## monoclinic TeSe₂ [No. 5]
HSE06 with spin–orbit coupling results
undoped Seebeck coefficient at 600 K: -109 uV/K
undoped Seebeck coefficient at 900 K: 22 uV/K

## Te2Se [R3m]
HSE06 with spin–orbit coupling results
undoped Seebeck coefficient at room temperature: -142 uV/K
undoped Seebeck coefficient at 600 K: -45 uV/K
undoped Seebeck coefficient at 900 K: -34 uV/K